r2SCAN gives Zr2MoO6 (space group C2/m) a cell volume V of 203.4 Å³ and a number of formula units Z of 2.
r2SCAN predicts that LiAg2SbSe4 (space group I-4) has a cell volume V (Z = 2) of 426.8 Å³ and a volume per atom of 26.67 Å³.
r2SCAN gives PdSbTe (space group P213) a cell volume V (12 atoms) of 288.8 Å³ and a volume per atom of 24.07 Å³.
r2SCAN+rVV10 gives MgSb2S4 (space group C2/m) a cell volume V (Z = 2) of 361.3 Å³.